Calculated properties

[r²SCAN+rVV10] CdBa2S3 (Pnma, #62): cadmium electric field gradient (Vzz) = -1.13 ×10²¹ V/m², EFG asymmetry (Cd) = 0.57
[r2SCAN] SnRh2La2 (P4/mbm, #127): tin electric field gradient (Vzz) = 5.80 ×10²¹ V/m², EFG asymmetry (Sn) = 0.00
[r2SCAN] Cs3TeF8 (I-42m, #121): tellurium electric field gradient (Vzz) = -3.05 ×10²¹ V/m², EFG asymmetry (Te) = 0.00
[r2SCAN] ScFeNi2C (P4/mmm): scandium electric field gradient (Vzz) = 2.01 ×10²¹ V/m², EFG asymmetry (Sc) = 0.00, abs(CQ) for Sc = 10.7 MHz, highest Sc NQR frequency = 2.29 MHz, iron electric field gradient (Vzz) = -3.86 ×10²¹ V/m², EFG asymmetry (Fe) = 0.00
[r2SCAN] IrLi6RbO6 (R-3m, #166): rubidium electric field gradient (Vzz) = -6.50 ×10²¹ V/m², EFG asymmetry (Rb) = 0.29, abs(CQ) for Rb = 21.0 MHz, highest Rb NQR frequency = 10.6 MHz, lithium electric field gradient (Vzz) = 0.196 ×10²¹ V/m², EFG asymmetry (Li) = 0.33
[r2SCAN] PbBaF4 (P4/mmm, #123): fluorine electric field gradient (Vzz) = 2.26 ×10²¹ V/m², EFG asymmetry (F) = 0.79
[r2SCAN] RuBi2CaO8 (P2/m, #10): calcium electric field gradient (Vzz) = 4.76 ×10²¹ V/m², EFG asymmetry (Ca) = 0.27, abs(CQ) for Ca = 4.69 MHz, highest Ca NQR frequency = 0.998 MHz, bismuth electric field gradient (Vzz) = 19.8 ×10²¹ V/m²
[r²SCAN+rVV10] PaScCl6 (C2/m, #12): scandium electric field gradient (Vzz) = 4.03 ×10²¹ V/m², EFG asymmetry (Sc) = 0.24, abs(CQ) for Sc = 21.5 MHz, highest Sc NQR frequency = 4.57 MHz
[r2SCAN] CuSrP2 (Fmm2, #42): strontium electric field gradient (Vzz) = -1.53 ×10²¹ V/m², EFG asymmetry (Sr) = 0.16, abs(CQ) for Sr = 11.3 MHz, highest Sr NQR frequency = 1.87 MHz, copper electric field gradient (Vzz) = 1.68 ×10²¹ V/m², EFG asymmetry (Cu) = 0.34
[r2SCAN] LaCa2SbO6 (Pc, #7): lanthanum electric field gradient (Vzz) = -14.0 ×10²¹ V/m², EFG asymmetry (La) = 0.31, abs(CQ) for La = 69.9 MHz, highest La NQR frequency = 14.8 MHz, antimony electric field gradient (Vzz) = -2.43 ×10²¹ V/m², EFG asymmetry (Sb) = 0.63
[r2SCAN] HfMoSb4 (Cm): hafnium electric field gradient (Vzz) = -9.40 ×10²¹ V/m², EFG asymmetry (Hf) = 0.32, abs(CQ) for Hf = 766 MHz, highest Hf NQR frequency = 163 MHz, molybdenum electric field gradient (Vzz) = -8.02 ×10²¹ V/m², EFG asymmetry (Mo) = 0.61
[r²SCAN+rVV10] HgMgTe2 (R3m, #160): magnesium electric field gradient (Vzz) = 0.188 ×10²¹ V/m², EFG asymmetry (Mg) = 0.00, abs(CQ) for Mg = 0.904 MHz, highest Mg NQR frequency = 0.271 MHz
[r2SCAN] Ru6Ta5Sb (Immm, #71): antimony electric field gradient (Vzz) = -4.92 ×10²¹ V/m², EFG asymmetry (Sb) = 0.43, abs(CQ) for Sb = 64.7 MHz, highest Sb NQR frequency = 18.8 MHz
[r2SCAN] SnAlF5 (Immm, #71): aluminum electric field gradient (Vzz) = -1.89 ×10²¹ V/m², EFG asymmetry (Al) = 0.78, abs(CQ) for Al = 6.71 MHz, highest Al NQR frequency = 1.84 MHz, tin electric field gradient (Vzz) = -5.11 ×10²¹ V/m², EFG asymmetry (Sn) = 0.71
[r2SCAN] CsC2AsH6Se2 (C2/c, #15): arsenic electric field gradient (Vzz) = 4.72 ×10²¹ V/m², EFG asymmetry (As) = 0.66, abs(CQ) for As = 35.5 MHz, highest As NQR frequency = 19.0 MHz, selenium electric field gradient (Vzz) = 54.0 ×10²¹ V/m², EFG asymmetry (Se) = 0.03
[r²SCAN+U] Fe6OF11 (Cm, #8): oxygen electric field gradient (Vzz) = -3.51 ×10²¹ V/m², EFG asymmetry (O) = 0.59, abs(CQ) for O = 2.17 MHz, highest O NQR frequency = 0.616 MHz
[r2SCAN] Cu2YLaO2Se2 (P4mm, #99): copper electric field gradient (Vzz) = 0.76 ×10²¹ V/m², EFG asymmetry (Cu) = 0.39, abs(CQ) for Cu = 4.07 MHz, highest Cu NQR frequency = 2.08 MHz, oxygen electric field gradient (Vzz) = -1.36 ×10²¹ V/m², EFG asymmetry (O) = 0.03
[r2SCAN] AgNaGeF6 (P-31c, #163): sodium electric field gradient (Vzz) = 0.79 ×10²¹ V/m², EFG asymmetry (Na) = 0.00, abs(CQ) for Na = 1.99 MHz, highest Na NQR frequency = 0.996 MHz, silver electric field gradient (Vzz) = 1.62 ×10²¹ V/m², EFG asymmetry (Ag) = 0.00
[r²SCAN+rVV10] C12H12N4O8P2Zn2 (P2_1/c, #14): zinc electric field gradient (Vzz) = 1.27 ×10²¹ V/m², EFG asymmetry (Zn) = 0.71, abs(CQ) for Zn = 3.74 MHz, highest Zn NQR frequency = 1.04 MHz, phosphorus electric field gradient (Vzz) = 3.11 ×10²¹ V/m², EFG asymmetry (P) = 0.29
[r2SCAN] AgBa2Si3 (Fmmm, #69): silver electric field gradient (Vzz) = 18.8 ×10²¹ V/m², EFG asymmetry (Ag) = 0.07
[r2SCAN] SnGaRu2La2 (Cm, #8): gallium electric field gradient (Vzz) = -9.94 ×10²¹ V/m², EFG asymmetry (Ga) = 0.98, abs(CQ) for Ga = 41.1 MHz, highest Ga NQR frequency = 23.6 MHz, tin electric field gradient (Vzz) = 16.3 ×10²¹ V/m², EFG asymmetry (Sn) = 0.91
[r2SCAN] Cs2Co3S4 (P63/mmc): cesium electric field gradient (Vzz) = 1.91 ×10²¹ V/m², EFG asymmetry (Cs) = 0.00, abs(CQ) for Cs = 0.159 MHz, highest Cs NQR frequency = 0.034 MHz, cobalt electric field gradient (Vzz) = 7.51 ×10²¹ V/m², EFG asymmetry (Co) = 0.46
[r2SCAN] FeCrSc2Si2C (Cm, #8): carbon electric field gradient (Vzz) = -2.74 ×10²¹ V/m², EFG asymmetry (C) = 0.50
[r²SCAN+rVV10] CrV2Te6 (C2/m): chromium electric field gradient (Vzz) = -1.12 ×10²¹ V/m², EFG asymmetry (Cr) = 0.68, abs(CQ) for Cr = 4.06 MHz, highest Cr NQR frequency = 2.18 MHz, vanadium electric field gradient (Vzz) = 2.99 ×10²¹ V/m², EFG asymmetry (V) = 0.97
[r2SCAN] TaBi2LiS6 (R3, #146): lithium electric field gradient (Vzz) = 0.045 ×10²¹ V/m², EFG asymmetry (Li) = 0.00, abs(CQ) for Li = 0.044 MHz, highest Li NQR frequency = 0.022 MHz, tantalum electric field gradient (Vzz) = 5.79 ×10²¹ V/m², EFG asymmetry (Ta) = 0.00
[r²SCAN+rVV10] Tl2KRbI8 (I-4, #82): rubidium electric field gradient (Vzz) = 0.45 ×10²¹ V/m², EFG asymmetry (Rb) = 0.00, abs(CQ) for Rb = 1.45 MHz, highest Rb NQR frequency = 0.727 MHz, potassium electric field gradient (Vzz) = 0.28 ×10²¹ V/m², EFG asymmetry (K) = 0.00
[r2SCAN] Sc2S (P6_3/mmc, #194): scandium electric field gradient (Vzz) = -1.78 ×10²¹ V/m², EFG asymmetry (Sc) = 0.00, abs(CQ) for Sc = 9.48 MHz, highest Sc NQR frequency = 2.03 MHz, sulfur electric field gradient (Vzz) = 2.22 ×10²¹ V/m², EFG asymmetry (S) = 0.00
[r2SCAN] MgCuNaS2 (P2/c, #13): sodium electric field gradient (Vzz) = -0.83 ×10²¹ V/m², EFG asymmetry (Na) = 0.53, abs(CQ) for Na = 2.09 MHz, highest Na NQR frequency = 1.09 MHz, copper electric field gradient (Vzz) = -12.1 ×10²¹ V/m², EFG asymmetry (Cu) = 0.20
[r2SCAN] SnNi3Y4 (Pmm2, #25): tin electric field gradient (Vzz) = 1.82 ×10²¹ V/m², EFG asymmetry (Sn) = 0.44
[r2SCAN] Al3CuMn2 (Cmmm, #65): manganese electric field gradient (Vzz) = 2.73 ×10²¹ V/m², EFG asymmetry (Mn) = 0.42, abs(CQ) for Mn = 21.8 MHz, highest Mn NQR frequency = 6.33 MHz, copper electric field gradient (Vzz) = 3.09 ×10²¹ V/m², EFG asymmetry (Cu) = 0.51
[r2SCAN] AlCu2La (P6_3/mmc, #194): lanthanum electric field gradient (Vzz) = -10.3 ×10²¹ V/m², EFG asymmetry (La) = 0.00, abs(CQ) for La = 51.5 MHz, highest La NQR frequency = 11.0 MHz, copper electric field gradient (Vzz) = 6.70 ×10²¹ V/m², EFG asymmetry (Cu) = 0.00
[r2SCAN] awaruite (Ni3Fe): iron electric field gradient (Vzz) = 0.00 ×10²¹ V/m², nickel electric field gradient (Vzz) = 0.91 ×10²¹ V/m², EFG asymmetry (Ni) = 0.00, abs(CQ) for Ni = 3.55 MHz, highest Ni NQR frequency = 1.78 MHz